First-principles data

Al$_2$SiO$_4$F$_2$ (space group Pnma) / r2SCAN + spin-orbit coupling / valence spin splitting 0.00 meV / valence spin splitting coefficient α 0.00 eV Å / conduction spin splitting 0.00 meV / conduction spin splitting coefficient α 0.00 eV Å